ZnCdO2 (P4/mmm), +3.6% uniaxial strain along [001], other dimensions held | vdW-DF2 | lowest optical phonon at the zone centre (negative if imaginary): -175.7 cm⁻¹
AlZnScO<sub>4</sub> (No. 160), -1.2% uniaxial strain along [0001] | DFT (PBEsol) | lowest optical phonon at the zone centre (negative if imaginary): 109.1 cm⁻¹ | mean lattice thermal conductivity at 300 K: 16.40 W/(m K) | lattice thermal conductivity across the c axis at 300 K: 19.29 W/(m K) | lattice thermal conductivity along the c axis at 300 K: 10.62 W/(m K) | mean lattice thermal conductivity at 300 K with a single isotope of each element: 16.69 W/(m K)
CrGe<sub>4</sub> (No. 229) | MACE-MPA-0 (machine-learned potential) | lowest optical phonon at the zone centre (negative if imaginary): 40.80 cm⁻¹
CaRu2P2 (I4/mmm), on the lattice of YbRu2P2 | DFT (PBEsol) | lowest optical phonon at the zone centre (negative if imaginary): 171.0 cm⁻¹
Ga<sub>5</sub>MoSc<sub>2</sub> (No. 107) | DFT (PBEsol) | lowest optical phonon at the zone centre (negative if imaginary): 68.08 cm⁻¹ | resistivity from phonons at 300 K (in the basal plane): 65.81 μΩ cm | resistivity from phonons at 300 K (along c): 75.02 μΩ cm | electron-phonon coupling constant λ: 0.714 | electrons' mean free path at 300 K: 4.358 nm
SrAs2O6 (C2/m) | r2SCAN meta-GGA | lowest optical phonon at the zone centre (negative if imaginary): 100.9 cm⁻¹ | mean electronic relative permittivity: 3.477 | long-wavelength refractive index (mean over directions): 1.865
AuCsCl<sub>6</sub> (No. 148) | PET-MAD-S 1.6 (machine-learned potential) | lowest optical phonon at the zone centre (negative if imaginary): 41.41 cm⁻¹
pirquitasite (SnZnAg<sub>2</sub>S<sub>4</sub>) (No. 82) | LC-ωPBE | lowest optical phonon at the zone centre (negative if imaginary): 40.11 cm⁻¹